When ZnPtNb (P-6m2) is calculated with HSE06 hybrid DFT, the lowest optical phonon at the zone centre (negative if imaginary) is 80.68 cm⁻¹.